DFT results

## Sr3SnGe3 in Cmcm, no. 63
r2SCAN results
intensity reflection coefficient at 450 nm: 50 %
intensity reflection coefficient at 550 nm: 48 %
intensity reflection coefficient at 633 nm: 46 %
intensity reflection coefficient at 650 nm: 46 %

## Sc2Rh5InGe2 in P4/mbm, no. 127
r2SCAN results
intensity reflection coefficient at 450 nm: 46 %
intensity reflection coefficient at 550 nm: 52 %
intensity reflection coefficient at 633 nm: 57 %
intensity reflection coefficient at 650 nm: 57 %

## MgRh3In3 in R-3m, no. 166
r2SCAN results
intensity reflection coefficient at 450 nm: 50 %
intensity reflection coefficient at 550 nm: 60 %
intensity reflection coefficient at 633 nm: 62 %
intensity reflection coefficient at 650 nm: 63 %

## Ti4Rh4Pt5 in I4/m, no. 87
r2SCAN results
intensity reflection coefficient at 450 nm: 63 %
intensity reflection coefficient at 550 nm: 59 %
intensity reflection coefficient at 633 nm: 59 %
intensity reflection coefficient at 650 nm: 59 %

## Sr2MgIr4Sn3 in P-4m2, no. 115
r2SCAN results
intensity reflection coefficient at 450 nm: 54 %
intensity reflection coefficient at 550 nm: 52 %
intensity reflection coefficient at 633 nm: 56 %
intensity reflection coefficient at 650 nm: 56 %

## γ′-Fe3PtN
r2SCAN results
intensity reflection coefficient at 450 nm: 51 %
intensity reflection coefficient at 550 nm: 48 %
intensity reflection coefficient at 633 nm: 50 %
intensity reflection coefficient at 650 nm: 51 %

## NbAlB4 in P6/mmm, no. 191
r2SCAN results
intensity reflection coefficient at 450 nm: 51 %
intensity reflection coefficient at 550 nm: 51 %
intensity reflection coefficient at 633 nm: 54 %
intensity reflection coefficient at 650 nm: 54 %

## Ru2InSi in P4/mmm, no. 123
r2SCAN results
intensity reflection coefficient at 450 nm: 47 %
intensity reflection coefficient at 550 nm: 47 %
intensity reflection coefficient at 633 nm: 41 %
intensity reflection coefficient at 650 nm: 40 %